Q: What does r2SCAN give for Y$_2$PdAg in P4/mmm, No. 123?
A: The C$_{11}$ is 117 GPa, the C$_{12}$ is 66.7 GPa, the C$_{13}$ is 66.6 GPa, the C$_{33}$ is 111 GPa, the C$_{44}$ is 28.9 GPa and the C$_{66}$ is 31.2 GPa.

Task: estimate the r²SCAN+rVV10 result for Ba$_4$As$_2$Te in I4$_1$/amd, No. 141.
Answer: C$_{11}$ 45.1 GPa, C$_{12}$ 34.4 GPa, C$_{13}$ 9.7 GPa, C$_{33}$ 27.2 GPa, C$_{44}$ 9.2 GPa and C$_{66}$ 9.4 GPa